{"compound": "In4GeS3", "space_group": "I4/mmm, tetragonal", "method": "HSE06 + SOC", "ni(300 K) [cm^-3]": 4.2e+21, "ni(600 K) [cm^-3]": 4.3e+21, "ni(900 K) [cm^-3]": 4.3e+21}
{"compound": "InAg2NaBr6", "space_group": "R3, rhombohedral", "method": "r²SCAN+rVV10", "ΔHf [eV atom⁻¹]": -0.91}
{"compound": "Ti4SiC2Sb", "space_group": "P-6m2, hexagonal", "method": "r2SCAN meta-GGA", "atomic volume [Å³ per atom]": 13.9}
{"compound": "Ti2W3Ta2", "space_group": "R-3m, rhombohedral", "method": "PET-MAD-S 1.6 (machine-learned potential)", "remark": "without LO-TO splitting", "highest optical phonon frequency at Γ [1/cm]": 235}
{"compound": "SrBaSiO4", "space_group": "P21/m, monoclinic", "method": "r2SCAN meta-GGA", "bulk modulus K [GPa]": 58}
{"compound": "UNaI4Cl2", "space_group": "C2, monoclinic", "method": "HSE06 hybrid DFT", "calculated bandgap [eV]": 1.93}
{"compound": "ZnO", "space_group": "P63mc", "system": "interstitial H", "method": "HSE06 hybrid DFT", "(+/0) charge transition level above the VBM [eV]": 2.41, "(+/0) charge transition level below the CBM [eV]": 0.03}
{"compound": "theta-Al2O3", "space_group": "C2/m", "method": "BEEF-vdW", "conduction-band effective mass [mₑ]": 0.38}